{"formula": "Ba3InSe4Br", "sg": "I4/mcm", "xc": "r2SCAN+rVV10", "S_vib(50 K) [J/(mol K)]": 82.8, "S_vib(100 K) [J/(mol K)]": 190.8, "S_vib(200 K) [J/(mol K)]": 329.4, "S_vib(298 K) [J/(mol K)]": 414.9, "S_vib(600 K) [J/(mol K)]": 569.7, "S_vib(1000 K) [J/(mol K)]": 684.0}
{"formula": "Cs4CaNi3F12", "sg": "R-3m, no. 166", "xc": "r2SCAN+U", "S_vib(50 K) [J/(mol K)]": 72, "S_vib(100 K) [J/(mol K)]": 204, "S_vib(200 K) [J/(mol K)]": 436, "S_vib(298 K) [J/(mol K)]": 606, "S_vib(600 K) [J/(mol K)]": 934, "S_vib(1000 K) [J/(mol K)]": 1186}